LN-type zinc metastannate, magnesium interstitial (Mg_i) | a hydrogen-like model (on r²SCAN's band mass) (remark: a hydrogen-like estimate) | donor level below the CBM: 0.01 eV | depth of the deepest CTL from the closest band edge: 0.05 eV
C4H2Cl2N4O2 (C2/c, monoclinic), fluorine dopant on an oxygen site (F_O), 8f site at (0.02, 0.16, 0.08), in equilibrium with the host's decomposition products | r²SCAN+rVV10 with HSE06 band edges | ΔHf (EF = E_VBM + Eg/2): 0.61 eV
interface of BaTiO3 with NaTaO3, coherently strained to (001)-oriented BaTiO3 | a dielectric-dependent hybrid+SOC (remark: this method failed a lab check: barrier for electrons) | Ec(NaTaO3) - Ec(BaTiO3): 0.479 eV
TiPd4Zn2Ga (P4/mmm) | r²SCAN | free-carrier plasma frequency: 4.91 eV | Fermi velocity vF (rms): 5.42 ×10⁵ m/s | ρ0 × λ: 11.7 ×10⁻¹⁶ Ω m² | smallest principal plasma frequency: 3.50 eV | max. plasma freq.: 5.48 eV | figure of merit ρλ along the optimal transport axis: 9.52 ×10⁻¹⁶ Ω m²
PtSeS (P3m1, trigonal), positive charge carriers (holes) | r²SCAN+SOC (remark: The undoped crystal's own electrons and holes change the coefficient by 10 μV/K or more up to 10¹⁸ per cm³ at 300 K, up to 10¹⁹ at 600 K and up to 10²⁰ at 900 K, and the second set's often at heavier doping and lower temperature too. Those values, of which some even have their sign reversed, hang on the gap, and on giving electrons and holes the same relaxation time. r2SCAN usually makes a gap too narrow. HSE06 gives these bands a gap of 0.58 eV) | 900 K Seebeck coefficient when doped to 1e+18 carriers per cubic centimeter: -108 μV/K | 900 K Seebeck coefficient when doped to 1e+19 carriers per cubic centimeter: -71 μV/K | 900 K Seebeck coefficient when doped to 1e+20 carriers per cubic centimeter: 172 μV/K | 900 K Seebeck coefficient when doped to 1e+21 carriers per cubic centimeter: 124 μV/K
YSc2InAs (P4/mmm, tetragonal) | SevenNet-0 (machine-learned potential) | bulk elastic modulus: 64 GPa
GaAl2As3 (Imm2, orthorhombic), under an applied pressure of 3 GPa | r²SCAN | minimum optical phonon frequency ω_min at the Γ point (imaginary modes negative): 84.59 1/cm | average κL at room temperature: 51.74 W m-1 K-1 | orientation-averaged phonon thermal conductivity at room temperature for isotopically pure material: 52.43 W m-1 K-1
Li2TaNbSe4 (P-6m2, hexagonal) | r²SCAN | E above hull: 0.0 meV atom⁻¹ | E_coh: 4.65 eV/atom | density ρ: 6.92 g/cm³ | ΔEf with SOC: -1.192 eV/atom
Cu2GaAlTe4 (I-4, tetragonal), hydrogen interstitial (H_i), optimal growth conditions for forming the defect | r²SCAN+rVV10 with HSE06 band edges | formation energy in the +1 charge state with the Fermi level at the valence band maximum: 1.44 eV | formation energy in the -1 charge state with the Fermi level at the valence band maximum: 2.51 eV | formation energy in the -2 charge state with the Fermi level at the valence band maximum: 4.76 eV
TlGdSe2 (R-3m, rhombohedral) | HSE06 | calculated direct band gap: 1.77 eV | calculated energy gap including spin-orbit interaction: 1.70 eV
NiTeO4 (P2_1/c, monoclinic) | r²SCANh | volume: 10.8 A^3/atom
Gd2GeO5 (Pnma), at 300 K | r²SCAN | lattice thermal conductivity: 6.4 W m-1 K-1 | isotope-pure lattice thermal conductivity (LTC): 6.5 W m-1 K-1 | κ_lat (grain size 100 nm): 3.5 W m-1 K-1 | lattice component of thermal diffusivity: 2.7 mm²/s | CV/V: 2.39 MJ/(m³ K) | heat-capacity-weighted phonon–phonon linewidth in per cent of frequency: 2.5